First-principles data

With r2SCAN, we obtain for CdSiPBi (space group I212121) a lowest optical phonon frequency at Γ (imaginary shown as negative) of 36.84 cm^-1.

With HSE06, we obtain for CaTaN2 (space group R-3m, no. 166) a lowest optical phonon frequency at Γ (imaginary shown as negative) of 168.2 cm^-1.

Calculations on V5Al (space group Cmmm, no. 65) (in the Nb5Al lattice) with HSE06 yield a lowest optical phonon frequency at Γ (imaginary shown as negative) of -102.3 cm^-1.

Calculations on RbAu3Te2 (space group P-3m1) with optPBE-vdW (remark: doubtful: it relaxed to a cell whose proportions differ from the given one's by over 8%) yield a lowest optical phonon frequency at Γ (imaginary shown as negative) of 15.23 cm^-1.

Calculations on LiScS2 (space group P-3m1) with PBEsol yield a lowest optical phonon frequency at Γ (imaginary shown as negative) of 175.6 cm^-1, a mean κ_lat (T = 300 K) of 5.797 W/(m K), a phonon thermal conductivity perpendicular to the c-axis at 300 K of 7.449 W/(m K), a κ_ph ∥ c at 300 K of 2.494 W/(m K) and an average lattice thermal conductivity of the isotopically pure crystal at 300 K of 5.855 W/(m K).

With MACE-MPA-0 (machine-learned potential), we obtain for VB2 (space group R-3m) (on the lattice of CrB2) a lowest optical phonon frequency at Γ (imaginary shown as negative) of 282.8 cm^-1.

Calculations on P2Se (space group P2_1/m, no. 11) ((001) in-plane biaxial strain of +0.75%) with rVV10 yield a lowest optical phonon frequency at Γ (imaginary shown as negative) of 59.43 cm^-1.

Calculations on TaFePtPd (space group I-4m2) (-2% biaxial strain in the (001) plane) with PBEsol yield a lowest optical phonon frequency at Γ (imaginary shown as negative) of 118.8 cm^-1.

With SevenNet-l3i5 (machine-learned potential), we obtain for Ag2CuSn (space group Amm2, no. 38) a lowest optical phonon frequency at Γ (imaginary shown as negative) of -29.73 cm^-1.

With PBEsol, we obtain for Pb4ZnSeTe4 (space group Cm) a lowest optical phonon frequency at Γ (imaginary shown as negative) of 23.70 cm^-1.

Calculations on Y2IrAuC (space group P4/mmm, no. 123) with HSE06 yield a lowest optical phonon frequency at Γ (imaginary shown as negative) of 16.52 cm^-1.

Calculations on wurtzite ZnTe (space group P6_3mc, no. 186) ((11-20) in-plane biaxial strain of +1%) with PBEsol+D3(BJ) yield a lowest optical phonon frequency at Γ (imaginary shown as negative) of 32.07 cm^-1.

Calculations on TaGe2 (space group I4/mmm, no. 139) with LDA yield a lowest optical phonon frequency at Γ (imaginary shown as negative) of 168.2 cm^-1.

Calculations on La2PdIrMg4 (space group Amm2, no. 38) with PBEsol yield a lowest optical phonon frequency at Γ (imaginary shown as negative) of 62.02 cm^-1.

With PBEsol, we obtain for Hf6PtAl2 (space group P-62m, no. 189) (under an applied pressure of 2 GPa) a lowest optical phonon frequency at Γ (imaginary shown as negative) of 83.09 cm^-1.

With PBEsol, we obtain for α-ThSi2-type LaGe2 (space group I4_1/amd, no. 141) (+1.5% [001] uniaxial strain, lateral dimensions fixed) a lowest optical phonon frequency at Γ (imaginary shown as negative) of 56.60 cm^-1.